DFT results

## ordered Si<sub>0.75</sub>Ge<sub>0.25</sub>C [Amm2], at 6 GPa
r2SCAN0 results
theoretical minimum direct band gap: 4.568 eV

## CoRhSb6 [C2/m]
r2SCAN results
ΔE<sub>hull</sub>: 5 meV/atom
cohesion energy: 3.47 eV/atom
density: 7.64 g/cm³
formation energy with SOC: -0.283 eV/atom

## Mg3PtIn [Pmmn]
r2SCAN results
mean net atomic charge of Mg from Bader analysis: 1.51 e
mean net atomic charge of Pt from Bader analysis: -3.18 e
mean net atomic charge of In from Bader analysis: -1.35 e

## Heusler Ru<sub>2</sub>VSi, at 5 GPa
PBEsol results
remark: not the ground state
lowest ω<sub>opt</sub>(Γ) (< 0 if imaginary): 246.9 cm-1